DFT results

## monoclinic CuCdAlS₃ in Cm
DFT (r2SCAN) results
percent expansion of the a axis for 1% volume expansion: 0.33
percentage b-axis strain at 1% volumetric strain: 0.35
percentage change in lattice constant c for a volume change of 1%: 0.33

## rhombohedral Ge₃TaSb₂₃Se₄₃ in R3
r²SCAN+rVV10 results
cell volume per atom: 34 Å³/atom

## amorphous MgO–Al₂O₃–HfO₂ (43.6 mol% MgO, 21.2 mol% Al₂O₃, 35.2 mol% HfO₂)
DFT (r2SCAN) results
remark: a learned potential made the glass
static dielectric constant: 12.6

## monoclinic Al₂O₃ (aluminum(III) oxide) in C2/m
DFT (r2SCAN) results
isochoric specific heat capacity (298 K): 0.779 J/(g K)

## monoclinic Zr₄PbSiN₂ in P2/m, on the lattice of Ti4PbSiN2
rev-vdW-DF2 results
N(E) within ~0.2 eV of E_F: 0.355 states/eV per atom

## hexagonal magnesium boronitride
DFT-PBEsol results
compression modulus: 104 GPa

## InP(100) contacted by Mo₃Si
r²SCAN with HSE06 band edges results
remark: this method failed a lab check: a barrier's change between two contacts on one III–V crystal; this method failed a lab check: a barrier's change between two nitrides or other such compounds on Si or Ge
electron barrier height: 0.278 eV
hole barrier height: 1.06 eV

## orthorhombic EuMgPb in Pnma
r²SCAN+U results
average spin moment per Eu atom including induced moments: 7 μB

## MgGa in I41/a
DFT (r2SCAN) results
intraband plasma frequency Ω_p: 5.0 eV
root mean square electron velocity on the Fermi surface: 0.79 ×10⁶ m/s
sum of the spin-up and spin-down DOS at the Fermi energy: 0.29 per eV per atom
total e–ph coupling constant: 0.51
λ_tr: 0.51
energy below which phonons contribute 50% of the transport coupling constant λ_tr: 12 meV

## β-Al1.5In0.5O3/β-Al0.75In0.25GaO3 on β-Ga2O3(010)
a dielectric-dependent hybrid with spin–orbit coupling results
conduction band offset ΔE_c (positive if lower in β-Al₁.₅In₀.₅O₃): -0.275 eV
theoretical bandgap of β-Al₁.₅In₀.₅O₃: 6.08 eV
theoretical bandgap of β-Al₀.₇₅In₀.₂₅GaO₃: 5.54 eV

## tetragonal ordered AgGa₀.₅Al₀.₅Te₂ in I4̄2m
r²SCAN+rVV10 results
enthalpy of formation: -0.3 eV/atom

## cubic Ag(111)/tetragonal CuAlS₂(110)
r²SCAN+rVV10 with HSE06 band edges results
remark: this method failed a lab check: a barrier's change between two metals on one substrate
electron barrier height: 1.74 eV
hole barrier height: 1.40 eV

## rhombohedral CaNiCu₂ in R3m
DFT (r2SCAN) results
ρ: 5.382 g/cm^3
mean NN distance: 2.467 Å
lattice constant a: 4.093 Å
lattice constant c: 14.41 Å
⟨d⟩ from the Ca site to its 2 NNs: 2.732 Å

## Cu6GaSi in Pmm2
DFT (r2SCAN) results
imaginary part of the dielectric constant due to interband transitions at 3 eV: 15
imaginary part of the dielectric constant due to interband transitions at 5 eV: 7.2

## rhombohedral CsTmO₂ in R3̄m
r²SCAN shifted to the HSE06 gap results
refractive index in the long-wavelength limit: 1.91
high-frequency dielectric constant: 3.64
RI at 589 nm: 1.94
birefringence Δn at long wavelengths: 0.046
Δn(589 nm): 0.045
Abbe value: 40

## monoclinic KHgAuSe₂ in P2/c
r²SCAN+rVV10 shifted to the HSE06 gap results
theoretical absorption onset energy minus bandgap: 0.63 eV
photon energy at which the direct absorption coefficient reaches 10 μm⁻¹: 2.82 eV
absorption coefficient at 589 nm from direct transitions: 0.00 per μm
ideal PCE at 0.5 μm absorber thickness (direct transitions only): 7.3 %

## ScSbO4 in Cmmm
DFT (LDA) results
theoretical smallest direct gap: 1.356 eV

## rhombohedral Sr₃V₂S₈ in R3̄m
DFT (r2SCAN) results
V 3d electron count per atom (filled states): 3.7
occupied V 3d band centre relative to the VBM: -2.77 eV
S 3p electron count per atom (filled states): 4.8
occupied S 3p band centre relative to the VBM: -2.31 eV

## orthorhombic CH₄N₃Rb (rubidium guanidinate) in Pnma, conduction electrons
HSE06 with spin–orbit coupling results
highest power factor normalised by the relaxation time at 300 K: 22 ×10¹⁰ W/(m K² s)
highest power factor normalised by the relaxation time at 600 K: 41 ×10¹⁰ W/(m K² s)
highest power factor normalised by the relaxation time at 900 K: 53 ×10¹⁰ W/(m K² s)

## rhombohedral KH₃F₄ in R3̄c
DFT (r2SCAN) results
electron Fröhlich coupling constant: 5.95
average longitudinal optical (LO) phonon energy: 43 meV

## Ba2ZnBiP in P21/m, at 300 K
r²SCAN+rVV10 results
phonon frequency below which 50% of the heat is carried: 30 1/cm
phonon frequency below which 90% of the heat is carried: 80 1/cm

## triclinic RbBi₂Br₇ in P1̄
r²SCAN+rVV10 results
ρ: 5.05 g/cm^3
decomposition energy (negative if stable): 6 meV per atom
crystal binding energy relative to isolated atoms: 2.70 eV/atom

## Ba2Ca2Cu3HgO8 in P4/mmm
DFT (r2SCAN) results
average on-site force constant of Ba: 107 N/m
average on-site force constant of Ca: 115 N/m
average on-site force constant of Cu: 231 N/m
average on-site force constant of Hg: 243 N/m
average on-site force constant of O: 140 N/m

## triclinic MnMo₂F₁₂ in P1̄
r²SCAN+U+rVV10 results
mean Bader basin volume V_Bader of Mn: 9.7 Å³
mean Bader basin volume V_Bader of Mo: 9.1 Å³
mean Bader basin volume V_Bader of F: 14.4 Å³

## angelellite (Fe4O3(AsO4)2) in P-1
r²SCAN+U results
enthalpy of formation: -1.6 eV/atom

## orthorhombic Rb₂Li₁₄Pb₃O₁₄ in Immm, Hᵢ, in the growth that favours it most
r²SCAN with HSE06 band edges results
remark: further charges may be stable
formation energy with the Fermi level at midgap: 0.43 eV

## tetragonal TiNb₂B₂ in P4/mbm
DFT (r2SCAN) results
ħω_p: 4.38 eV
v_F,rms: 3.77 ×10⁵ m/s
ρ·λ: 10.5 ×10⁻¹⁶ Ω m²
smallest principal plasma frequency: 4.22 eV
Drude plasma energy (maximum over directions): 4.67 eV
ρλ product along the best axis: 9.09 ×10⁻¹⁶ Ω m²

## tetragonal Zn₂SnO₄ (dizinc stannate) in P4₁22
r²SCAN shifted to the HSE06 gap results
photon energy at which the direct absorption coefficient reaches 1 μm⁻¹: 3.89 eV
theoretical absorption onset energy minus bandgap: 0.63 eV
photon energy at which the direct absorption coefficient reaches 10 μm⁻¹: 4.48 eV
absorption coefficient at 589 nm from direct transitions: 0.00 per μm
ideal PCE at 0.5 μm absorber thickness (direct transitions only): 0.6 %

## monoclinic Ca₆O₅F in C2/m
DFT (r2SCAN) results
real permittivity ε′ at 633 nm: 0.42
imaginary part of the dielectric function at 633 nm: 0.29

## orthorhombic Pt₃Zn₅ in Cmmm
DFT (r2SCAN) results
elastic stiffness constant C11: 233 GPa
elastic stiffness constant C12: 145 GPa
elastic stiffness constant C13: 143 GPa
elastic stiffness constant C22: 229 GPa
elastic stiffness constant C23: 128 GPa
elastic stiffness constant C33: 235 GPa

## cubic K₂NaCrH₆ in Fm3̄m
hybrid DFT (HSE06) results
theoretical bandgap: 4.8 eV

## monoclinic ordered MgGeAs₁.₅P₀.₅ in C2
r²SCAN with spin–orbit coupling results
Seebeck coefficient α (undoped, direction of maximum σ, T = 900 K): -24 μV/K
undoped Seebeck coefficient along the second-best conducting direction at 900 K: -226 μV/K
Seebeck coeff. (intrinsic, 3rd most conductive direction, 900 K): -251 μV/K